When the (110) surface of Ge2O3F2 in P-1 (O termination above F (out of GeF), a half-occupied layer of F, Ge (out of GeF), Ge, O and O, from the bulk band edges) is calculated with r²SCAN, the VBM depth below vacuum is 8.25 eV.
When the (001) surface of Ca2Bi in I4/mmm (Ca termination above Bi, from the bulk band edges) is calculated with HSE, the VBM depth below vacuum is 2.83 eV.